crystal & symmetry & theory & remark & formation energy from the elements [eV per atom] & experiment \\
\hline
PbAlBrCl$_4$ & C2/m, no. 12 & r²SCAN+rVV10 & - & -1.55 & - \\
PbCu$_2$SiTe$_4$ & P3$_1$21, no. 152 & r2SCAN & - & -0.14 & - \\
GeIrSe & P2$_1$, no. 4 & r2SCAN & - & -0.46 & - \\
intermetallic Sc$_2$Cu$_2$Zn & Immm, no. 71 & r²SCAN+rVV10 & doubtful: it includes the strain energy of another functional's geometry & -0.29 & - \\
hafnium zirconium tin sulfide (HfZrSnS$_6$) & R-3, no. 148 & r²SCAN+D3(BJ) & - & -1.41 & - \\
intermetallic La$_2$Ni$_4$Al$_5$ & Fmmm, no. 69 & r2SCAN & - & -0.53 & - \\
V3W6Mo2 & C2/m & r2SCAN & - & -0.09 & - \\
anglesite (PbSO$_4$) & - & RPBE & - & -1.28 & formation enthalpy -919.94 kJ/mol (anglesite, 298 K) \\
ScGaF6 & R-3 & PBEsol & - & -3.31 & - \\
YSi2 & P6/mmm & r2SCAN & - & -0.55 & - \\
CoAl6 & Cmcm & PBEsol & - & -0.20 & - \\
calcium tin telluride (CaSn$_2$Te$_3$) & P4/mmm, no. 123 & r2SCAN & - & -0.81 & - \\